DFT results

- CaSb (space group No. 194): PBEsol volume of the unit cell (Z = 2) 126.4 Å³, volume per atom 31.60 Å³
- HfTi5C3N3 (space group No. 8): r2SCAN conventional cell volume (24 atoms) 245.7 Å³, volume per atom 10.24 Å³
- Sr7Ga16PoTe16Se16 (space group No. 3): HSEsol conventional cell volume (Z = 1) 1648 Å³
- Y2LuAlS6 (space group No. 146): MACE-MPA-0+D3(BJ) (machine-learned potential) unit-cell volume (hexagonal axes) 654.6 Å³, number of formula units Z 3
- YGa4ScN6 (space group C2/m): HSE06 unit cell volume 255.5 Å³, number of atoms in the cell 24
- Hf3Ti3Mo2N8 (space group No. 10): PET-OMat-S (machine-learned potential) unit cell volume 169.1 Å³, number of formula units Z 1
- AlPO4 (space group No. 114): r2SCAN unit cell volume (Z = 10) 1219 Å³
- Ca3GeAs (space group Pm-3m): PBEsol unit cell volume (Z = 1) 160.8 Å³
- Pt3Au7 (space group No. 38): PBEsol unit cell volume (20 atoms) 327.1 Å³, volume per atom 16.35 Å³
- o-HfO2 (space group No. 29): r2SCAN unit cell volume 133.6 Å³, number of formula units Z 4, volume per atom 11.13 Å³
- Cu6SnTeSe4S4 (space group No. 44): vdW-DF2 unit cell volume 783.6 Å³, number of formula units Z 2
- NiAs-type BaO (space group No. 194): HSE06 volume of the conventional unit cell 81.76 Å³, number of atoms in the cell 4